Simulation summary

ReFe5Ni in R3m, No. 160; MACE-MPA-0 (machine-learned potential); unit-cell volume (hexagonal axes) 257.5 Å³; number of atoms in the cell 21
ZrTi7N4 in Amm2, No. 38; PET-OMAD-S (machine-learned potential); unit-cell volume 299.8 Å³; number of formula units Z 2; volume per atom 12.49 Å³
LiBa2AuSb2 in Pmmn, No. 59; r²SCAN+rVV10; unit-cell volume 370.9 Å³; number of atoms in the cell 12; volume per atom 30.91 Å³
Y2Ag2HfZrS8 in C2/m, No. 12; MACE-MPA-0 (machine-learned potential); unit-cell volume 672.0 Å³; number of formula units Z 2
W2MoReSe8 in Imm2, No. 44; GFN1-xTB (tight binding) (remark: doubtful: it relaxed to a cell whose proportions differ from the given one's by over 8%); unit-cell volume 456.7 Å³; number of atoms in the cell 24
Hf2Zr2C in P-3m1, No. 164; HSE12s; unit-cell volume 96.77 Å³; number of atoms in the cell 5
HfSnN2F2 in P-4m2, No. 115; rVV10; unit-cell volume 74.21 Å³; number of atoms in the cell 6
GaVAs2I2 in Cm, No. 8; PBE+D3(BJ); unit-cell volume (12 atoms) 306.6 Å³
BaAgGa2Ge in Imm2, No. 44; r²SCAN; unit-cell volume (Z = 2) 227.4 Å³
MoRh in P-6m2, No. 187; GGA-PBEsol; unit-cell volume (Z = 1) 28.62 Å³
TiPtS4 in P3m1; MACE-MPA-0+D3(BJ) (machine-learned potential); unit-cell volume (6 atoms) 114.6 Å³
Bi3SbSeS2Te3 in Cm, No. 8; PET-MAD-S 1.6+D3(BJ) (machine-learned potential); unit-cell volume 613.2 Å³; number of atoms in the cell 20
CaLaNiIr in Amm2, No. 38; r²SCAN; unit-cell volume (8 atoms) 184.2 Å³; volume per atom 23.03 Å³
Co3Au in Pm-3m, No. 221; EAM (force field); unit-cell volume 50.45 Å³; number of atoms in the cell 4
LaAuSi in I41md, No. 109; r²SCAN; unit-cell volume (Z = 4) 280.3 Å³
PbHgI4 in P3m1, No. 156; PET-OMat-S+D3(BJ) (machine-learned potential); unit-cell volume 231.9 Å³; number of formula units Z 1
CaTi2Ta4N10 in Cm, No. 8; r²SCAN; unit-cell volume (34 atoms) 411.1 Å³
Zn4S3Te in Amm2, No. 38; r²SCAN; unit-cell volume (16 atoms) 347.3 Å³
CuBr2 in P-3m1, No. 164; vdW-DF2; unit-cell volume (3 atoms) 78.98 Å³
3R-CuInO2; GGA-PBE; unit-cell volume (hexagonal axes, 12 atoms) 171.3 Å³; volume per atom 14.27 Å³
Nb2Zn in I4/mmm; WC; unit-cell volume (Z = 2) 98.36 Å³; volume per atom 16.39 Å³
MgSn2Br6 in P-31m; PET-MAD-S 1.6+D3(BJ) (machine-learned potential); unit-cell volume (Z = 1) 279.2 Å³
MgPd3Pt2 in P-3m1; r²SCAN; unit-cell volume 91.66 Å³; number of formula units Z 1
Li3Tl3CrBr8 in C2/m, No. 12; r²SCAN+U+rVV10; unit-cell volume 839.7 Å³; number of formula units Z 2